We ran r2SCAN on orthorhombic MgIrCuZn (#47) and found that its energy above hull is 39 meV/atom, its cohesive energy is 3.80 eV/atom, its states at Fermi level is 0.25 per eV per atom, its unenhanced Sommerfeld coefficient is 2.40 mJ/(mol K²), its density is 10.42 g/cm³ and its formation energy with spin-orbit coupling is -0.237 eV/atom.
We ran r2SCAN on orthorhombic NbMnAs (#62) and found that its energy above hull is 2 meV/atom, its cohesive energy is 4.70 eV/atom, its states at Fermi level is 0.45 per eV per atom, its unenhanced Sommerfeld coefficient is 3.21 mJ/(mol K²) and its density is 8.20 g/cm³.
When cubic YMgAgAl (#216) is calculated with r2SCAN, the energy above hull is 65 meV/atom, the cohesive energy is 3.38 eV/atom, the states at Fermi level is 0.33 per eV per atom, the unenhanced Sommerfeld coefficient is 3.08 mJ/(mol K²) and the density is 4.90 g/cm³.
When trigonal Mn2PtSb6 (#162) is calculated with r2SCAN, the energy above hull is 137 meV/atom, the cohesive energy is 3.19 eV/atom, the states at Fermi level is 0.33 per eV per atom, the unenhanced Sommerfeld coefficient is 6.93 mJ/(mol K²), the density is 7.92 g/cm³ and the formation energy with spin-orbit coupling is -0.138 eV/atom.
We ran r2SCAN on orthorhombic NiCu3Al2 (#65) and found that its energy above hull is 88 meV/atom, its cohesive energy is 4.19 eV/atom, its states at Fermi level is 0.34 per eV per atom, its unenhanced Sommerfeld coefficient is 4.86 mJ/(mol K²) and its density is 6.94 g/cm³.
We ran r2SCAN on monoclinic BaRuGa3 (#8) and found that its energy above hull is 67 meV/atom, its cohesive energy is 3.83 eV/atom, its states at Fermi level is 0.13 per eV per atom, its unenhanced Sommerfeld coefficient is 1.50 mJ/(mol K²) and its density is 6.63 g/cm³.
We ran r2SCAN+rVV10 on SrBi5O9 (P1) and found that its energy above hull is 91 meV/atom, its cohesive energy is 4.18 eV/atom, its states at Fermi level is 0.05 per eV per atom, its unenhanced Sommerfeld coefficient is 1.6 mJ/(mol K²), its density is 8.27 g/cm³ and its formation energy with spin-orbit coupling is -1.354 eV/atom.
When CuMgO2 (Cmmm) is calculated with r2SCAN, the energy above hull is 132 meV/atom, the cohesive energy is 4.56 eV/atom, the states at Fermi level is 0.26 per eV per atom, the unenhanced Sommerfeld coefficient is 2.48 mJ/(mol K²) and the density is 4.78 g/cm³.